Task: estimate the r²SCAN+D3(BJ)-ATM result for MgZn5Ge3O12 [P1, #1] (remark: doubtful: it includes the strain energy of another functional's geometry).
Answer: energy relative to the composition-weighted average of Zn2GeO4 and Mg2GeO4 in their R-3 forms -0.833 meV atom⁻¹